MACE-MPA-0 (machine-learned potential) gives Li₃PSSe₃ [Cm] a cell volume of 367.8 Å³ and a number of atoms in the cell of 16.

DFT (LDA) gives IrRbS₂ [P3̄m1] a cell volume of 81.45 Å³ and a number of formula units Z of 1.